Calculated properties

When Ga₂PdLi [Fm3̄m] is calculated with vdW-DF2, the unit cell volume (Z = 4) is 275.7 Å³.
We ran rVV10 on Sr₄Te₂Br₃Cl [Cm] and found that its unit cell volume (20 atoms) is 695.9 Å³.
When Gd₃CdO [R3̄m] is calculated with r2SCAN, the unit cell volume (hexagonal axes, Z = 3) is 339.5 Å³.
When Zn₂AgLa [R3̄m] is calculated with PBEsol, the unit cell volume (hexagonal axes, Z = 3) is 251.5 Å³.
When Pb₂CGe [R3m] is calculated with PBE, the unit cell volume (hexagonal axes) is 313.0 Å³ and the number of formula units Z is 3.
When SnAg₂La₃ [Cmmm] is calculated with r2SCAN, the unit cell volume (Z = 2) is 347.6 Å³.
We ran HSE06 on Sb3AsNb4O16 [P1] and found that its unit cell volume (Z = 1) is 345.5 Å³ and its volume per atom is 14.40 Å³.
When CrInO₃ [R3c] is calculated with r2SCAN+U, the unit cell volume (hexagonal axes, 30 atoms) is 330.3 Å³ and the volume per atom is 11.01 Å³.
When CF₄ phase II is calculated with optB86b-vdW, the unit cell volume is 259.6 Å³ and the number of atoms in the cell is 20.
We ran PBEsol on La3SeS2 [P-3m1] and found that its unit cell volume (Z = 1) is 152.2 Å³.
We ran HSE06 on BiLi₂K [Pmmn] and found that its unit cell volume is 232.5 Å³ and its number of atoms in the cell is 8.
We ran PBEsol on SbAlO₃ [Cm] and found that its unit cell volume (Z = 2) is 117.1 Å³ and its volume per atom is 11.71 Å³.
We ran r2SCAN on SrHAsO₄ [P2/c] and found that its unit cell volume is 174.9 Å³, its number of formula units Z is 2 and its volume per atom is 12.49 Å³.
When CuAgK₂O₄ [Amm2] is calculated with r2SCAN, the unit cell volume is 289.9 Å³ and the number of atoms in the cell is 16.
We ran r2SCAN on CsI2Br [Pnma] and found that its unit cell volume (Z = 4) is 727.6 Å³.
We ran r2SCANh on W₂Sr₃O₉ [C2/c] and found that its unit cell volume (Z = 4) is 719.6 Å³ and its volume per atom is 12.85 Å³.
We ran AM05 on LiSrAl3N4 [P-1] and found that its unit cell volume (36 atoms) is 412.9 Å³.
We ran r2SCAN on Pd₄Lu₃Er₄ [I4/mmm] and found that its unit cell volume is 505.8 Å³ and its number of formula units Z is 2.
We ran HSE06 on winstanleyite (TiTe₃O₈) and found that its unit cell volume (96 atoms) is 1376 Å³.
When In₄Pt₂Y₅ [Pbam] is calculated with r2SCAN, the unit cell volume (Z = 2) is 537.0 Å³.
We ran r2SCAN+U on Ni₃Li₂AsO₈ [R3̄] and found that its unit cell volume (hexagonal axes, 42 atoms) is 401.5 Å³ and its volume per atom is 9.560 Å³.
When Mg₂SSe [R3̄m] is calculated with r2SCAN, the unit cell volume (hexagonal axes) is 227.1 Å³ and the number of formula units Z is 3.
When In₃SbTe₃ [Cm] is calculated with r2SCAN+rVV10, the unit cell volume is 503.6 Å³, the number of formula units Z is 2 and the volume per atom is 35.97 Å³.
When Al₆SbPAs₄ [Cm] is calculated with PET-MAD-S 1.6 (machine-learned potential), the unit cell volume (Z = 2) is 564.5 Å³ and the volume per atom is 23.52 Å³.